First-principles data

| Compound | Space group | Case | Method | Result | measured |
|---|---|---|---|---|---|
| Ni2Zn2Ge | P-3m1, no. 164 | - | DFT-r2SCAN | compression modulus 139 GPa | - |
| Mg3Ge9B36C | R3m, no. 160 | - | DFT-PBEsol | theoretical density 3.78 g/cc; formation energy with respect to competing phases 22 meV/atom | - |
| BaFeS2O8 | P-3m1, no. 164 | uniaxial strain ε = -1.5% along [0001] | DFT-r2SCAN | maximum site-projected spin moment 3.593 Bohr magnetons; E_strain 0.606 meV/atom; longitudinal stress in uniaxial tension (+) or compression (−) -0.897 GPa | - |
| BaY4S6(001) surface | Cmcm, no. 63 | BaS-terminated, with S beneath and, on the other side, S-terminated, with Y beneath | DFT-r2SCAN | mean E_surf 0.67 J/m2; mean surface stress (f_xx + f_yy)/2 (tension positive) 0.1 N/m | - |
| Al7As3P2S3 | Pmc21 | - | r2SCAN+rVV10 | net magnetization 0.00 μ_B/atom | - |
| Mn2Te2S | R-3m, no. 166 | - | r2SCAN+rVV10 | mean atomic volume 23.2 A^3/atom | - |
| AlGeP | P3m1, no. 156 | - | DFT-r2SCAN | bulk/shear modulus ratio 1.58; longitudinal speed of sound 6.73 km s⁻¹; transverse speed of sound 3.95 km s⁻¹; mean acoustic wave velocity 4.38 km s⁻¹; Debye temperature θ_D 469 K; minimum lattice thermal conductivity κ_min 1.1 W/m·K | - |
| baddeleyite-type TiO2 | - | - | r2SCAN+D3(BJ) | total (electronic + ionic) dielectric constant 26.2 | TiO2 (phase not stated): static permittivity = 87 (ceramic, at about 10 MHz, commercial substrate) |